First-principles data

r2SCAN+rVV10 predicts that SrCaAs2 (space group P-62m) has a Re ε_r at 633 nm wavelength of 16 and an imaginary part of the dielectric constant at a wavelength of 633 nm of 15.

r2SCAN+rVV10 predicts that KHPo (space group Pm) has a Re ε_r at 633 nm wavelength of 1.1 and an imaginary part of the dielectric constant at a wavelength of 633 nm of 0.20.

r2SCAN meta-GGA predicts that tetragonal La₂Pd₃PtAs₄ (space group #115) has a Re ε_r at 633 nm wavelength of 2.7 and an imaginary part of the dielectric constant at a wavelength of 633 nm of 13.

r2SCAN meta-GGA predicts that Ba4CuSb3O12 (space group Im-3m) has a Re ε_r at 633 nm wavelength of 3.4 and an imaginary part of the dielectric constant at a wavelength of 633 nm of 1.2.

r2SCAN meta-GGA gives trigonal LaScNi₂Si₂ (space group #164) a Re ε_r at 633 nm wavelength of 2.7 and an imaginary part of the dielectric constant at a wavelength of 633 nm of 14.

r2SCAN meta-GGA gives Pd2Au5In (space group Pbam) a Re ε_r at 633 nm wavelength of -8.7 and an imaginary part of the dielectric constant at a wavelength of 633 nm of 12.

r2SCAN meta-GGA predicts that orthorhombic CaRh₅Sb₂ (space group #71) has a Re ε_r at 633 nm wavelength of -6.8 and an imaginary part of the dielectric constant at a wavelength of 633 nm of 24.

r2SCAN meta-GGA predicts that monoclinic Y₃Au₄Si₂ (space group #12) has a Re ε_r at 633 nm wavelength of -5.2 and an imaginary part of the dielectric constant at a wavelength of 633 nm of 15.